{"formula": "Ti5TaZn4", "sg": "No. 123", "xc": "r2SCAN", "normalized volume derivative of the magnetic moment, (V/M)(dM/dV)": 5.31, "B [GPa]": 116}
{"formula": "Y5Co2", "sg": "No. 15", "xc": "r2SCAN", "normalized volume derivative of the magnetic moment, (V/M)(dM/dV)": 4.37, "B [GPa]": 46.8}
{"formula": "Ti2In", "sg": "No. 139", "xc": "r2SCAN", "normalized volume derivative of the magnetic moment, (V/M)(dM/dV)": 2.43, "B [GPa]": 104}
{"formula": "Fe15Ir", "sg": "No. 221", "xc": "r2SCAN", "normalized volume derivative of the magnetic moment, (V/M)(dM/dV)": 0.52, "B [GPa]": 191}
{"formula": "VMnFeGa", "sg": "No. 216", "xc": "r2SCAN", "normalized volume derivative of the magnetic moment, (V/M)(dM/dV)": 1.08}
{"formula": "La3Co4", "sg": "Immm", "xc": "r2SCAN", "normalized volume derivative of the magnetic moment, (V/M)(dM/dV)": 0.96, "B [GPa]": 55.5}
{"formula": "La4PdSn", "sg": "P21/m", "xc": "r2SCAN", "normalized volume derivative of the magnetic moment, (V/M)(dM/dV)": 9.40, "B [GPa]": 40.0}
{"formula": "GdRu2Si2", "sg": "I4/mmm", "xc": "r2SCAN", "normalized volume derivative of the magnetic moment, (V/M)(dM/dV)": 0.02, "B [GPa]": 154}
{"formula": "TiAgZnIn", "sg": "No. 99", "xc": "r2SCAN", "normalized volume derivative of the magnetic moment, (V/M)(dM/dV)": 0.97, "B [GPa]": 100}
{"formula": "HfMnPt6", "sg": "P4/mmm", "xc": "r2SCAN", "normalized volume derivative of the magnetic moment, (V/M)(dM/dV)": 0.40, "B [GPa]": 236}
{"formula": "Ti3Pd2In3", "sg": "No. 71", "xc": "r2SCAN", "normalized volume derivative of the magnetic moment, (V/M)(dM/dV)": 1.54, "B [GPa]": 115}
{"formula": "CaY3Mg6", "sg": "P21/m", "xc": "r2SCAN", "normalized volume derivative of the magnetic moment, (V/M)(dM/dV)": 0.24, "B [GPa]": 38.5}